DFT results

* TiGe(0001) (P63/mmc), 15.2-Å-thick slab: DFT (PBEsol) total density of states (TDOS) at E_F 0.499 states/eV per atom
* CdCu3O4 (Pm): DFT (PBEsol) total density of states (TDOS) at E_F 0.602 states/eV per atom
* WC2 (P6222): DFT (PBE) total density of states (TDOS) at E_F 0.323 states/eV per atom
* VO2 (Fm-3m): DFT (PBE) total density of states (TDOS) at E_F 0.650 states/eV per atom, mean Fermi speed 1.327 10⁵ m/s, DOS spin polarization near E_F 100 %, max. atomic spin moment m_s 1.106 Bohr magnetons
* NbMoSe3S (P3m1): GFN1-xTB (tight binding) total density of states (TDOS) at E_F 1.061 states/eV per atom
* TiNbO4 (I-4m2): DFT (PBE) total density of states (TDOS) at E_F 0.561 states/eV per atom, DOS spin polarization near E_F 68.99 %, max. atomic spin moment m_s 0.363 Bohr magnetons